* W3Ru5B2 (P4/mbm): r2SCAN meta-GGA unit cell volume 256.2 Å³, number of atoms in the cell 20
* AgAuS (C2/m): r²SCAN+rVV10 unit cell volume 267.4 Å³, number of formula units Z 4